Simulation summary

Crystal & Space group & Method & Calculated excess of the optical onset over the energy gap [eV] & Direct absorption onset at α = 10 μm⁻¹ [eV] & Direct contribution to the absorption coefficient at 589 nm [per μm] & Ideal solar conversion efficiency of a 0.5 micron thick PV cell without phonon-assisted absorption [%] \\
\hline
Y₃MnO₇ & C222₁ & r2SCAN+U shifted to the HSE06 gap & 0.16 & 2.08 & 11 & 25.4 \\
Sr₂VMoO₆ & Fmm2 & r2SCAN+U shifted to the HSE06 gap & 0.35 & 1.51 & 54 & 23.4 \\
Rb2TiBr5 & Pmmm & r2SCAN+U+rVV10 shifted to the HSE06 gap & 0.85 & 3.65 & 0.00 & 1.6 \\
RbTeSe & C2 & r2SCAN+rVV10 shifted to the HSE06 gap & 0.06 & 1.87 & 18 & 30.5 \\